Calculated properties

With r2SCAN meta-GGA, we obtain for the La-Mg-Pd compound La4MgPd (F-43m) a g(EF) of 1.01 per eV per atom.